| Formula | Symmetry | Theory | Result |
|---|---|---|---|
| Na3CuSb3 | C2/m | r²SCAN+rVV10 | 3d-projected electron count per Cu site in the occupied bands 9.8; DOS-weighted average of E − EF over occupied Cu 3d states -2.87 eV; 5s-projected electron count per Sb site in the occupied bands 1.7; DOS-weighted average of E − EF over occupied Sb 5s states -9.34 eV; 5p-projected electron count per Sb site in the occupied bands 3.9; DOS-weighted average of E − EF over occupied Sb 5p states -2.57 eV |
| intermetallic ScZnGa | P63mc | r2SCAN | Im ε_inter at ħω = 3 eV 13; Im ε_inter at ħω = 5 eV 13 |
| Ni12GeSb3 | P4/mmm | r2SCAN | Im ε_inter at ħω = 0.5 eV 27; Im ε_inter at ħω = 0.75 eV 22; Im ε_inter at ħω = 1 eV 46; Im ε_inter at ħω = 1.25 eV 53; Im ε_inter at ħω = 1.5 eV 46; Im ε_inter at ħω = 2 eV 20 |
| SmNbO4 | C2/c | r2SCAN | hole polaron coupling constant (Froehlich alpha) 3.85; binding energy of the hole polaron 260 meV; polaron-renormalized hole effective mass 6.5 m₀; mean energy of the longitudinal polar phonons 64 meV |